Computed values

Crystal, Symmetry, Functional, Slack-model lattice thermal conductivity κ_L at 300 K [W/m·K]
Al2UO6, P-31m, Slack's formula on r2SCAN's elastic constants, 16.2
BMoO4, "I41/amd, tetragonal", Slack's formula on r2SCAN's elastic constants, 20.1
half-Heusler GePtTi, "F-43m, cubic", Slack's formula on r2SCAN's elastic constants, 13.2
As2K2Sn, "Ibam, orthorhombic", Slack's formula on r2SCAN+rVV10's elastic constants, 0.4
Ba4GeTe2, "I-42d, tetragonal", Slack's formula on r2SCAN's elastic constants, 1.7
CsPo2Tl, "I4/mcm, tetragonal", Slack's formula on r2SCAN+rVV10's elastic constants, 0.6